{"formula": "Ti2Ga", "sg": "P63/mmc", "case": "neutral Ga vacancy, Ga-rich", "xc": "r2SCAN", "E_f (unrelaxed) [eV]": 3.91, "change in total magnetization [μ_B]": -4.1}
{"formula": "Zr4TaN4", "sg": "I4/m", "case": "neutral N vacancy, N-rich", "xc": "r2SCAN", "E_f (unrelaxed) [eV]": 4.00, "change in total magnetization [μ_B]": 0.0}